Computed values

Task: estimate the r2SCAN result for CsKPdH2 (Pnma).
Answer: calculated min. direct gap 1.93 eV

Task: estimate the PBEsol result for Föppl-structure LiO (-1.5% (11-20) biaxial strain).
Answer: softest optical mode frequency at q = 0 (negative if unstable) 139.6 cm-1